Computed values

LiPdH3 (Pm-3m) / DFT-r2SCAN / cell volume (Z = 1) 42.15 Å³
Mg$_{3}$Hg$_{2}$Se$_{5}$ (I$\bar{4}$m2) / DFT-r2SCAN / cell volume 549.4 Å³ / number of formula units Z 2
Pd$_{4}$CuAl$_{3}$ (P4/mmm) / DFT-r2SCAN / cell volume (8 atoms) 111.2 Å³
HgMg$_{2}$S$_{2}$Se (R3m) / DFT-HSE06 / cell volume (hexagonal axes) 448.0 Å³ / number of atoms in the cell 18
V$_{2}$RhGa (P4/mmm) / MACE-MPA-0 (machine-learned potential) / cell volume 55.02 Å³ / number of atoms in the cell 4 / volume per atom 13.75 Å³
WTiSiC3 (P3m1) / optB88-vdW / cell volume 73.55 Å³ / number of atoms in the cell 6
Ni4Al3In (Im-3m) / DFT-PBEsol / cell volume 201.8 Å³ / number of formula units Z 2
NaZn$_{2}$InCl$_{6}$ (C2/c) / r2SCAN+rVV10 / cell volume (40 atoms) 1076 Å³
Sr$_{4}$PBiS (I4mm) / DFT-PBEsol / cell volume (14 atoms) 479.6 Å³
ZnTe (F-43m) / MACE-MPA-0+D3(BJ) (machine-learned potential) / cell volume 229.0 Å³ / number of atoms in the cell 8
Sr$_{2}$SnS$_{3}$F$_{2}$ (Pnma) / DFT-r2SCAN / cell volume (32 atoms) 673.9 Å³
InPS$_{3}$ (Immm) / PET-OMat-S (machine-learned potential) / cell volume 535.8 Å³ / number of atoms in the cell 20
InSb$_{2}$S$_{4}$Cl (C2/m) / PBE+D3(BJ) / cell volume (32 atoms) 759.8 Å³
Pt$_{2}$CuZn$_{4}$ (P2$_{1}$/c) / DFT-r2SCAN / cell volume 213.6 Å³ / number of atoms in the cell 14
TaS2 (C2/m) / r2SCAN+rVV10 / cell volume 351.0 Å³ / number of atoms in the cell 18
Np$_{2}$PuS$_{6}$ (Immm) / DFT-r2SCAN / cell volume (18 atoms) 410.0 Å³